Computed values

Task: estimate the rVV10 result for triclinic C2H7N3Se2 in P-1, triclinic.
Answer: unit cell volume 298.8 Å³ and number of formula units Z 2

Q: What does PET-OMAD-S (machine-learned potential) give for rhombohedral Mg3Hg2Se5 in R3m, rhombohedral?
A: The volume of the unit cell (hexagonal axes) is 815.6 Å³ and the number of formula units Z is 3.

Q: What does DFT (r2SCAN) give for orthorhombic SrLaVO4 in Fmm2, orthorhombic?
A: The unit cell volume (28 atoms) is 376.4 Å³ and the volume per atom is 13.44 Å³.

Task: estimate the DFT (LDA) result for cubic lanthanum hexaboride in Pm-3m, cubic.
Answer: volume of the conventional unit cell (7 atoms) 69.04 Å³ and volume per atom 9.862 Å³

Q: What does hybrid DFT (HSE06) give for monoclinic Ag2PdO2 in C2/m, monoclinic?
A: The cell volume (Z = 2) is 137.5 Å³.

Q: What does SevenNet-l3i5 (machine-learned potential) give for orthorhombic RuCoIrSi6 in Imm2, orthorhombic (remark: doubtful: it relaxed to a cell whose proportions differ from the given one's by over 8%)?
A: The unit cell volume (18 atoms) is 253.6 Å³.

Q: What does LAK give for tetragonal titanium cobalt antimonide in P4/nmm, tetragonal?
A: The conventional cell volume is 100.4 Å³ and the number of formula units Z is 2.

Task: estimate the SCAN result for cubic TiPtCoAl in F-43m, cubic (remark: not the ground state).
Answer: unit cell volume 219.2 Å³, number of atoms in the cell 16 and volume per atom 13.70 Å³

Task: estimate the hybrid DFT (HSE06) result for TaNbWC2 in P2/m.
Answer: volume of the unit cell 122.2 Å³ and number of formula units Z 2

Task: estimate the DFT (PBE) result for tetragonal Cs2SnBrI5 in I4mm, tetragonal.
Answer: unit cell volume 851.0 Å³, number of atoms in the cell 18 and volume per atom 47.28 Å³

Q: What does DFT (r2SCAN) give for tetragonal Pd5ZnP in P4/mmm, tetragonal?
A: The volume of the conventional unit cell (Z = 1) is 103.0 Å³ and the volume per atom is 14.72 Å³.

Task: estimate the DFT (PBE) result for tetragonal Cs2Sr2Cl3Br3 in P-4m2, tetragonal.
Answer: unit cell volume 407.1 Å³, number of formula units Z 1 and volume per atom 40.71 Å³

Q: What does DFT (r2SCAN) give for SmCuO3 in Pnma?
A: The unit cell volume (20 atoms) is 222.0 Å³.

Q: What does DFT (r2SCAN) give for HfAuZn4 in Cmmm?
A: The unit cell volume is 189.2 Å³ and the number of formula units Z is 2.

Q: What does r²SCAN+D3(BJ) give for orthorhombic InAl2BN4 in Amm2, orthorhombic?
A: The cell volume V is 459.7 Å³ and the number of formula units Z is 4.

Q: What does DFT (r2SCAN) give for Ba5Al12 in Immm?
A: The volume of the unit cell is 990.4 Å³, the number of formula units Z is 2 and the volume per atom is 29.13 Å³.

Task: estimate the DFT (r2SCAN) result for face-centered cubic tantalum metal.
Answer: cell volume (4 atoms) 74.90 Å³

Q: What does mBEEF give for orthorhombic Ca4Ag3AuSb4 in Imm2, orthorhombic?
A: The volume of the unit cell (24 atoms) is 623.4 Å³ and the volume per atom is 25.98 Å³.

Task: estimate the TPSS result for Pd2Cu in P63/mmc.
Answer: unit cell volume 83.31 Å³ and number of formula units Z 2

Q: What does DFT (PBEsol) give for hexagonal ZrTa2NbN4 in P-6m2, hexagonal?
A: The cell volume V is 85.74 Å³ and the number of atoms in the cell is 8.

Q: What does r²SCAN+rVV10 give for hexagonal Tl4In3AlS8 in P6_3/mmc, hexagonal?
A: The unit cell volume (32 atoms) is 733.8 Å³ and the volume per atom is 22.93 Å³.

Q: What does BEEF-vdW give for triclinic HfZrTiTeSe5 in P1, triclinic?
A: The unit cell volume (9 atoms) is 247.1 Å³.

Task: estimate the r²SCAN+D3(BJ)-ATM result for Li6PO5I in F-43m.
Answer: cell volume V (Z = 4) 583.4 Å³

Q: What does rigid-ion Morse (force field) give for orthorhombic Ba2CaO3 in Immm, orthorhombic?
A: The unit cell volume (Z = 2) is 218.4 Å³.